DFT results

SOGGA gives PtPd2NiGe4 (space group Pm) (+4.5% uniaxial strain along [001]) an atomic volume of 15 Å³/atom.